With r2SCAN meta-GGA, we obtain for CaRh2P2 (P-3m1) a zz component of the P electric-field-gradient tensor in its principal axis system of -0.54 ×10²¹ V/m² and an EFG asymmetry parameter η at the P site of 0.00.
With r2SCAN+rVV10, we obtain for ZrHTeBr (#160) a zz component of the Zr electric-field-gradient tensor in its principal axis system of 1.66 ×10²¹ V/m², an EFG asymmetry parameter η at the Zr site of 0.00, a magnitude of the Zr quadrupole coupling constant of 7.08 MHz, a highest Zr NQR frequency of 2.13 MHz, a zz component of the H electric-field-gradient tensor in its principal axis system of -0.53 ×10²¹ V/m² and an EFG asymmetry parameter η at the H site of 0.00.
With r2SCAN meta-GGA, we obtain for La5Pd2Ge2 (#64) a zz component of the Pd electric-field-gradient tensor in its principal axis system of -6.77 ×10²¹ V/m², an EFG asymmetry parameter η at the Pd site of 0.02, a magnitude of the Pd quadrupole coupling constant of 108 MHz, a highest Pd NQR frequency of 32.4 MHz, a zz component of the Ge electric-field-gradient tensor in its principal axis system of 9.80 ×10²¹ V/m² and an EFG asymmetry parameter η at the Ge site of 0.38.
Calculations on Nb2VSn (#131) with r2SCAN meta-GGA yield a zz component of the Nb electric-field-gradient tensor in its principal axis system of 5.28 ×10²¹ V/m², an EFG asymmetry parameter η at the Nb site of 0.58, a magnitude of the Nb quadrupole coupling constant of 40.9 MHz, a highest Nb NQR frequency of 6.62 MHz, a zz component of the V electric-field-gradient tensor in its principal axis system of -0.43 ×10²¹ V/m² and an EFG asymmetry parameter η at the V site of 0.00.
Calculations on Mg2NiAl3 (#194) with r2SCAN meta-GGA yield a zz component of the Mg electric-field-gradient tensor in its principal axis system of 0.02 ×10²¹ V/m², a zz component of the Ni electric-field-gradient tensor in its principal axis system of -1.34 ×10²¹ V/m², an EFG asymmetry parameter η at the Ni site of 0.00, a magnitude of the Ni quadrupole coupling constant of 5.26 MHz, a highest Ni NQR frequency of 2.63 MHz and a zz component of the Al electric-field-gradient tensor in its principal axis system of 1.47 ×10²¹ V/m².
With r2SCAN meta-GGA, we obtain for Ba2AgGa3Ge4 (#115) a zz component of the Ba electric-field-gradient tensor in its principal axis system of -2.76 ×10²¹ V/m², an EFG asymmetry parameter η at the Ba site of 0.46, a magnitude of the Ba quadrupole coupling constant of 15.7 MHz, a highest Ba NQR frequency of 8.14 MHz, a zz component of the Ag electric-field-gradient tensor in its principal axis system of -2.30 ×10²¹ V/m² and an EFG asymmetry parameter η at the Ag site of 0.00.
With r2SCAN meta-GGA, we obtain for Ta3RuRh2 (#123) a zz component of the Ru electric-field-gradient tensor in its principal axis system of 5.91 ×10²¹ V/m², an EFG asymmetry parameter η at the Ru site of 0.00, a magnitude of the Ru quadrupole coupling constant of 65.7 MHz and a highest Ru NQR frequency of 19.7 MHz.
Calculations on NaCuCdF6 (#163) with r2SCAN meta-GGA yield a zz component of the Na electric-field-gradient tensor in its principal axis system of 0.34 ×10²¹ V/m², an EFG asymmetry parameter η at the Na site of 0.00, a magnitude of the Na quadrupole coupling constant of 0.845 MHz, a highest Na NQR frequency of 0.423 MHz, a zz component of the Cu electric-field-gradient tensor in its principal axis system of -0.41 ×10²¹ V/m² and an EFG asymmetry parameter η at the Cu site of 0.00.
With r2SCAN+rVV10, we obtain for Rb3Y2ThS6 (#12) a zz component of the Y electric-field-gradient tensor in its principal axis system of 1.58 ×10²¹ V/m², an EFG asymmetry parameter η at the Y site of 0.04, a zz component of the Th electric-field-gradient tensor in its principal axis system of 12.8 ×10²¹ V/m², an EFG asymmetry parameter η at the Th site of 0.03, a magnitude of the Th quadrupole coupling constant of 964 MHz and a highest Th NQR frequency of 289 MHz.
With r2SCAN meta-GGA, we obtain for KSr2NbO5 (Immm) a zz component of the K electric-field-gradient tensor in its principal axis system of 3.14 ×10²¹ V/m², an EFG asymmetry parameter η at the K site of 0.03, a magnitude of the K quadrupole coupling constant of 4.57 MHz, a highest K NQR frequency of 2.29 MHz, a zz component of the Sr electric-field-gradient tensor in its principal axis system of 6.09 ×10²¹ V/m² and an EFG asymmetry parameter η at the Sr site of 0.61.
Calculations on Bi3NbO7 (C2221) with r2SCAN meta-GGA yield a zz component of the Nb electric-field-gradient tensor in its principal axis system of -2.02 ×10²¹ V/m², an EFG asymmetry parameter η at the Nb site of 0.96, a magnitude of the Nb quadrupole coupling constant of 15.6 MHz and a highest Nb NQR frequency of 2.40 MHz.
Calculations on LiLaSnTe3 (#11) with r2SCAN+rVV10 yield a zz component of the Li electric-field-gradient tensor in its principal axis system of 0.036 ×10²¹ V/m², an EFG asymmetry parameter η at the Li site of 0.87, a magnitude of the Li quadrupole coupling constant of 0.035 MHz, a highest Li NQR frequency of 0.020 MHz, a zz component of the La electric-field-gradient tensor in its principal axis system of 5.56 ×10²¹ V/m² and an EFG asymmetry parameter η at the La site of 0.59.